First-principles data

Formula & Symmetry & Method & Result \\
\hline
InGaZnO₄ & R3m & MACE-MPA-0+D3(BJ) (machine-learned potential) & unit cell volume (hexagonal axes) 251.7 Å³; number of atoms in the cell 21 \\
Ga₂Al₄P₅As & P3m1 & DFT (PBEsol) & unit cell volume (12 atoms) 248.9 Å³ \\
spinel MnSc₂Se₄ & - & DFT (r2SCAN) & unit cell volume 1375 Å³; number of formula units Z 8 \\
ZnTiBr₆ & R-3 & DFT (r2SCAN) & unit cell volume (hexagonal axes) 634.7 Å³; number of atoms in the cell 24; volume per atom 26.45 Å³ \\
ScAlO₃ & Pmc2₁ & r2SCAN+rVV10 & unit cell volume (10 atoms) 100.1 Å³ \\
NbAl₂ & P6₂22 & DFT (PBEsol) & unit cell volume (9 atoms) 149.4 Å³ \\
Zr₈Os₁₃Si₃ & P-3m1 & DFT (r2SCAN) & unit cell volume (24 atoms) 393.1 Å³; volume per atom 16.38 Å³ \\
Lu₃Sc₃TaO₁₂ & R3 & DFT (PBEsol) & unit cell volume (hexagonal axes) 677.8 Å³; number of atoms in the cell 57 \\
YZrNi4Al2 & P-6m2 & SG4 & unit cell volume (Z = 1) 121.1 Å³ \\
Ti₂Nb₂W₃Si₄N₁₃ & P3m1 & DFT (PBEsol) & unit cell volume 252.2 Å³; number of atoms in the cell 24 \\
RbNiFeCl₆ & P312 & DFT (r2SCAN) & unit cell volume (Z = 1) 248.8 Å³; volume per atom 27.64 Å³ \\
Ta₄GaSi & P4/mcc & DFT (r2SCAN) & unit cell volume (12 atoms) 196.7 Å³ \\
TiNb₂Mo₃ & P4/mmm & DFT (PBEsol) & unit cell volume (6 atoms) 95.80 Å³; volume per atom 15.97 Å³ \\
ScInTe₃ & Cmc2₁ & HSE06+D3 & unit cell volume 617.4 Å³; number of formula units Z 4 \\
CdSnGe₂O₇ & C2 & MACE-MPA-0 (machine-learned potential) & unit cell volume (22 atoms) 294.6 Å³ \\
Zr4C3N & Cmmm & DFT (PBEsol) & unit cell volume 200.1 Å³; number of formula units Z 2 \\
MgZn₂Sb₂ & P-3m1 & PBEsol+D3(BJ) & unit cell volume (Z = 1) 109.7 Å³ \\
TiBr₂I₂ & Cmmm & rev-vdW-DF2 & unit cell volume 319.1 Å³; number of formula units Z 2 \\
Sc₂₃VO₃₂ & P4/mmm & DFT (r2SCAN) & unit cell volume 639.0 Å³; number of formula units Z 1 \\
BaCd & Pm-3m & DFT (PBE) & unit cell volume (Z = 1) 76.36 Å³; volume per atom 38.18 Å³ \\
Pb₄SnS₄Se & R-3m & MACE-MPA-0 (machine-learned potential) & unit cell volume (hexagonal axes, Z = 3) 821.1 Å³ \\
Ti₂MoNi & Fm-3m & BEEF-vdW & unit cell volume 234.6 Å³; number of formula units Z 4 \\
Ta₃Nb₄Ir₆ & R-3m & PET-OMat-S (machine-learned potential) & unit cell volume (hexagonal axes, 39 atoms) 651.1 Å³ \\
NbMn₆Ir₆ & Cmmm & DFT (r2SCAN) & unit cell volume (Z = 4) 745.7 Å³; volume per atom 14.34 Å³ \\